Computed values

Calculations on rhombohedral Cs$_3$Ag$_3$Sb$_2$ (space group R-3m) with r2SCAN+rVV10 yield a volume of the conventional unit cell (hexagonal axes, 24 atoms) of 869.0 Å³.
With DFT-r2SCAN, we obtain for GaAl2P2Sb (space group I-4m2) a volume of the unit cell of 278.0 Å³ and a number of formula units Z of 2.
With r2SCAN+U+rVV10, we obtain for FeNb2O7 (space group P-1) a conventional cell volume (Z = 4) of 460.0 Å³.
Calculations on tetragonal Ba$_2$CuMoO$_6$ (space group I4/mmm) with r2SCAN+U yield a unit cell volume of 267.8 Å³ and a number of atoms in the cell of 20.